## Hg2GeO4 (No. 70)
PBE+D3(BJ) results
volume of the conventional unit cell: 853.5 Å³
number of atoms in the cell: 56
volume per atom: 15.24 Å³

## Cs2ZnSnTe4 (cesium zinc tin telluride) (No. 70)
r2SCAN+rVV10 results
volume of the conventional unit cell: 2669 Å³
number of atoms in the cell: 64

## Sc-Zr compound ScZr7 (No. 71)
DFT-r2SCAN results
volume of the conventional unit cell (16 atoms): 376.3 Å³

## Tm-Co-Sn compound Tm2Co2Sn (No. 55)
DFT-PBE results
volume of the conventional unit cell (10 atoms): 191.9 Å³

## AgInSb (silver indium antimonide) (No. 129)
rSCAN results
volume of the conventional unit cell (Z = 2): 152.6 Å³
volume per atom: 25.43 Å³

## Ni-Ir-Zn compound NiIrZn2 (No. 123)
DFT-r2SCAN results
volume of the conventional unit cell: 50.72 Å³
number of atoms in the cell: 4
volume per atom: 12.68 Å³

## Cu (No. 225)
SevenNet-0 (machine-learned potential) results
volume of the conventional unit cell: 47.15 Å³
number of atoms in the cell: 4

## Mg2TeO5 (No. 63)
rMS-RPBEl results
volume of the conventional unit cell: 405.5 Å³
number of atoms in the cell: 32